Crystal & Symmetry & Method & Volume [Å³/atom] \\
\hline
ordered In$_{1.5}$Al$_{0.5}$S$_{3}$ & Cm, no. 8 & LDA & 21.4 \\